Calculated properties

Task: estimate the r²SCAN result for Ir2Ni3Sr (Cmcm, #63).
Answer: shortest Ni–Ir bond length 2.45 Å and shortest Sr–Ni bond length 3.03 Å

Q: What does r2SCAN+U give for Al2CoO8Te (Cmmm, #65)?
A: The shortest Co–O bond length is 1.84 Å, the shortest Al–O bond length is 1.86 Å and the shortest Te–O bond length is 1.91 Å.

Task: estimate the r2SCAN+rVV10 result for CmPoCl (Pnma, #62).
Answer: nearest-neighbour distance d(Cm–Cl) 2.94 Å and nearest-neighbour distance d(Cm–Po) 3.30 Å

Task: estimate the r2SCAN+rVV10 result for BiClPo (P3m1, #156).
Answer: shortest Bi–Cl bond length 3.02 Å and shortest Bi–Po bond length 3.08 Å

Q: What does r2SCAN+rVV10 give for BaCeCuS3 (Cmcm, #63)?
A: The shortest Cu–S bond length is 2.33 Å, the shortest Ce–S bond length is 2.80 Å and the shortest Ba–S bond length is 3.15 Å.

Task: estimate the r²SCAN result for F5InSn (Immm, #71).
Answer: shortest In–F bond length 2.05 Å and shortest Sn–F bond length 2.28 Å

Q: What does r²SCAN give for 1:2 ordered perovskite barium magnesium niobium oxide?
A: The shortest Nb–O bond length is 1.92 Å, the shortest Mg–O bond length is 2.12 Å and the shortest Ba–O bond length is 2.88 Å.

Q: What does r²SCAN give for Bi2Hf6Ni (P-62m, #189)?
A: The shortest Hf–Ni bond length is 2.59 Å and the shortest Hf–Bi bond length is 3.02 Å.

Task: estimate the r²SCAN result for AsC2Cr4Zn (P-6m2, #187).
Answer: shortest Cr–C bond length 2.02 Å, shortest Cr–As bond length 2.55 Å and shortest Cr–Zn bond length 2.75 Å

Q: What does r2SCAN+rVV10 give for KTl2Pb2Br7 (Imm2)?
A: The shortest Pb–Br bond length is 2.84 Å, the shortest Tl–Br bond length is 3.23 Å and the shortest K–Br bond length is 3.38 Å.

Q: What does r²SCAN give for Ba6In2Mg (C2/m, #12)?
A: The shortest Mg–In bond length is 2.94 Å and the shortest Ba–In bond length is 3.51 Å.

Q: What does r²SCAN give for FeMnSi2Zr (I-4m2, #119)?
A: The Si–Si nearest-neighbor distance is 2.31 Å, the shortest Fe–Si bond length is 2.37 Å, the shortest Mn–Si bond length is 2.37 Å and the shortest Zr–Si bond length is 2.86 Å.

Q: What does r²SCAN give for GaIn4Mg3 (C2/m, #12)?
A: The shortest Mg–Ga bond length is 2.80 Å, the shortest In–Ga bond length is 2.95 Å, the In–In nearest-neighbor distance is 3.07 Å and the shortest Mg–In bond length is 3.09 Å.

Q: What does r²SCAN give for AlGaPb2S5 (Cmc21, #36)?
A: The shortest Ga–S bond length is 2.21 Å, the shortest Al–S bond length is 2.39 Å and the shortest Pb–S bond length is 2.76 Å.

Q: What does r²SCAN give for Nd3O12Sb5 (I-43m, #217)?
A: The shortest Sb–O bond length is 1.96 Å and the shortest Nd–O bond length is 2.33 Å.

Q: What does r²SCAN give for Y8Zn2In (C2/m)?
A: The shortest Y–Zn bond length is 2.97 Å and the shortest Y–In bond length is 3.16 Å.

Q: What does r2SCAN+rVV10 give for Se6Sn2TaTl3 (C2/m, #12)?
A: The shortest Ta–Se bond length is 2.60 Å, the shortest Sn–Se bond length is 2.91 Å and the shortest Tl–Se bond length is 3.17 Å.

Q: What does r²SCAN give for SrY2F8 (P4/mmm)?
A: The shortest Y–F bond length is 2.28 Å and the shortest Sr–F bond length is 2.50 Å.

Task: estimate the r²SCAN result for Cu3InS4 (I-42m).
Answer: shortest Cu–S bond length 2.26 Å and shortest In–S bond length 2.48 Å

Task: estimate the r²SCAN result for GaMo3NPt (P213, #198).
Answer: shortest Mo–N bond length 2.11 Å and shortest Pt–Ga bond length 2.53 Å

Task: estimate the r2SCAN+rVV10 result for C16H15AgClN3 (P-1, #2).
Answer: shortest C–H bond length 1.08 Å, N–N nearest-neighbor distance 1.31 Å, shortest C–N bond length 1.34 Å, C–C nearest-neighbor distance 1.38 Å, shortest Ag–C bond length 2.07 Å and shortest Ag–Cl bond length 2.36 Å

Task: estimate the r²SCAN result for FeIrRh3 (P21/m, #11).
Answer: shortest Fe–Ir bond length 2.64 Å, shortest Fe–Rh bond length 2.65 Å and Rh–Rh nearest-neighbor distance 2.65 Å

Task: estimate the r²SCAN result for IrRu3Sc2 (P63/mmc, #194).
Answer: Ru–Ru nearest-neighbor distance 2.46 Å, shortest Ru–Ir bond length 2.65 Å and shortest Sc–Ru bond length 2.98 Å

Q: What does r2SCAN+U give for Cu3DyMn4O12 (Im-3, #204)?
A: The shortest Mn–O bond length is 1.92 Å, the shortest Cu–O bond length is 1.95 Å and the shortest Dy–O bond length is 2.51 Å.